Simulation summary

Task: estimate the r²SCAN+rVV10 shifted to the HSE06 gap result for C12H12Cl4N2O2Pu in P-1.
Answer: refractive index in the long-wavelength limit 1.88, ε_inf 3.54, optical constant n at 589 nm 1.98, static electronic birefringence 0.432, birefringence at 589 nm 0.563 and threshold energy for direct absorption of 1 per micrometer 3.07 eV

Task: estimate the r²SCAN shifted to the HSE06 gap result for CsKPdH2 in I4mm.
Answer: refractive index in the long-wavelength limit 2.15, ε_inf 4.61, optical constant n at 589 nm 2.95, static electronic birefringence 0.301, birefringence at 589 nm 1.245 and threshold energy for direct absorption of 1 per micrometer 2.03 eV

Task: estimate the GGA-PBEsol result for Ta2Mn3Al in Cmmm (+2.4% biaxial strain in the (001) plane, other dimensions held).
Answer: mean density of states in a window of roughly ±0.2 eV centred on E_F 0.740 states/eV per atom, spin polarisation in the vicinity of the Fermi level -78.18 %, maximum site-projected spin moment 0.862 μ_B and mean in-plane stress σ_∥ (positive = tensile) 11.29 GPa

Task: estimate the r²SCAN result for PtIn3 in Pnma.
Answer: D(E_F) 0.28 per eV per atom

Q: What does r²SCAN+rVV10 give for ordered Hg0.5Zn0.5Te in Pmn21, #31 (at T = 300 K)?
A: The frequency at 50% cumulative lattice thermal conductivity for 100 nm grains is 51 cm^-1 and the frequency at 90% cumulative lattice thermal conductivity for 100 nm grains is 83 cm^-1.

Task: estimate the r²SCAN result for Ni1 Sn2 Sr1 in Cmcm, #63.
Answer: ε_2 at 0.5 eV excluding the intraband (Drude) term 42, ε_2 at 0.75 eV excluding the intraband (Drude) term 27, ε_2 at 1 eV excluding the intraband (Drude) term 19, ε_2 at 1.25 eV excluding the intraband (Drude) term 15, ε_2 at 1.5 eV excluding the intraband (Drude) term 14 and ε_2 at 2 eV excluding the intraband (Drude) term 11

Task: estimate the r²SCAN+rVV10 result for a dilute P solute in SrCuBi in P63/mmc (remark: it replaces Bi; with a chemical potential of -0.19 eV for the replaced atom).
Answer: E_sol relative to the pure solute element -0.83 eV

Task: estimate the r²SCAN+rVV10 result for ordered GeSe0.25S0.75 in P-1, #2.
Answer: bandgap pressure coefficient α_P -49.6 meV/GPa, calculated derivative of the band gap with respect to ln V 1.29 eV, calculated volume deformation potential of the minimum direct band gap 1.29 eV and bulk modulus under hydrostatic loading 26.0 GPa

Q: What does GGA-PBEsol give for an Al1 B2 W2(041) slab in Cmmm, #65?
A: The specific surface energy is 2.6 J/m^2.

Q: What does r²SCAN give for Ag2 Ca1 F8 Ti1 in P2/m, #10?
A: The calculated electronic band gap is 1.9 eV.

Task: estimate the TASK result for Nb2 Pt1 in I4/mcm, #140.
Answer: mean density of states in a window of roughly ±0.2 eV centred on E_F 0.802 states/eV per atom

Task: estimate the r²SCAN+rVV10 result for a-Si0.63Al0.37O1.343N0.315 (remark: a learned potential made the glass).
Answer: specific mass 2.67 g/cm3

Task: estimate the r²SCAN result for La8 Pd1 Zn2 in C2/m, #12.
Answer: Zn quadrupolar coupling constant C_Q (absolute value) 8.01 MHz and highest ν_NQR(Zn) 2.35 MHz

Task: estimate the r²SCAN result for Fe1 La8 Sn2 in C2/m, #12.
Answer: formation energy per atom -0.3 eV/atom

Q: What does SevenNet-l3i5 (machine-learned potential) give for Fe1 Ni2 S4 in C2/m, #12?
A: The wavenumber of the lowest-lying optical phonon at the Brillouin zone centre (negative if imaginary) is 85.27 cm^-1.

Q: What does r²SCAN give for GeNb2O6 in R3?
A: The E_above_hull is 72 meV atom⁻¹, the E_coh is 6.23 eV/atom and the volumetric mass density is 4.79 g/cm3.